r2SCAN meta-GGA gives an epsilon-tricopper antimonide(010) slab (CuSb-terminated, with 2 Cu beneath and, on the other side, terminated by 2 Cu, with CuSb beneath) an average surface formation energy of 0.43 J/m^2 and a mean direction-averaged surface stress (tensile positive) of 3.2 N/m.

r2SCAN meta-GGA gives a CaAgAs(11-21) slab (P-62m) (AgAs-terminated, with Ca beneath and, on the other side, terminated by 2 As, with 2 Ca beneath) an average surface formation energy of 0.83 J/m^2 and a mean direction-averaged surface stress (tensile positive) of 0.6 N/m.

r2SCAN meta-GGA predicts that a Heusler Ru₂MnSn(100) slab (MnSn-terminated, with 2 Ru beneath and, on the other side, terminated by 2 Ru, with MnSn beneath) has an average surface formation energy of 2.47 J/m^2 and a mean direction-averaged surface stress (tensile positive) of 1.3 N/m.

r2SCAN meta-GGA gives a Sc₄Ru₃Al(01-12) slab (R-3m) (terminated by a half layer of RuAl, with 2 Sc beneath) an average surface formation energy of 1.98 J/m^2 and a mean direction-averaged surface stress (tensile positive) of 2.6 N/m.